DFT results

formula & symmetry & functional & result \\
\hline
tetragonal Y2Mg2Ag & I4/mmm, tetragonal & DFT (r2SCAN) & energy above the convex hull 48 meV/atom; cohesive energy 3.07 eV atom⁻¹; DOS(EF) 0.55 per eV per atom; band value of the electronic specific heat coefficient 6.50 mJ/(mol K²); mass density 4.38 g/cc \\
orthorhombic V3PtC & Imma, orthorhombic & DFT (r2SCAN) & energy above the convex hull 65 meV/atom; cohesive energy 6.01 eV atom⁻¹; DOS(EF) 0.35 per eV per atom; band value of the electronic specific heat coefficient 4.15 mJ/(mol K²); mass density 9.60 g/cc; spin-orbit-corrected formation energy per atom -0.549 eV atom⁻¹ \\
orthorhombic YCo3 & Cmcm, orthorhombic & DFT (r2SCAN) & energy above the convex hull 39 meV/atom; cohesive energy 4.67 eV atom⁻¹; DOS(EF) 0.65 per eV per atom; band value of the electronic specific heat coefficient 6.12 mJ/(mol K²); mass density 7.51 g/cc \\
monoclinic Y2PdSn & P21/m, monoclinic & DFT (r2SCAN) & energy above the convex hull 17 meV/atom; cohesive energy 4.80 eV atom⁻¹; DOS(EF) 0.24 per eV per atom; band value of the electronic specific heat coefficient 2.28 mJ/(mol K²); mass density 6.61 g/cc; spin-orbit-corrected formation energy per atom -0.904 eV atom⁻¹ \\
BaSrAl & Cmcm & DFT (r2SCAN) & energy above the convex hull 57 meV/atom; cohesive energy 2.60 eV atom⁻¹; DOS(EF) 0.94 per eV per atom; band value of the electronic specific heat coefficient 6.66 mJ/(mol K²); mass density 3.12 g/cc \\
orthorhombic CrFe2B4 & Immm, orthorhombic & DFT (r2SCAN) & energy above the convex hull 10 meV/atom; cohesive energy 5.66 eV atom⁻¹; DOS(EF) 0.29 per eV per atom; band value of the electronic specific heat coefficient 4.76 mJ/(mol K²); mass density 6.24 g/cc \\
trigonal Hf2Ni6Ge & P-3m1, trigonal & DFT (r2SCAN) & energy above the convex hull 96 meV/atom; cohesive energy 5.38 eV atom⁻¹; DOS(EF) 0.61 per eV per atom; band value of the electronic specific heat coefficient 13.05 mJ/(mol K²); mass density 11.04 g/cc; spin-orbit-corrected formation energy per atom -0.435 eV atom⁻¹ \\
orthorhombic YSc2Cu2 & Cmcm, orthorhombic & DFT (r2SCAN) & energy above the convex hull 62 meV/atom; cohesive energy 4.15 eV atom⁻¹; DOS(EF) 0.88 per eV per atom; band value of the electronic specific heat coefficient 10.35 mJ/(mol K²); mass density 5.08 g/cc \\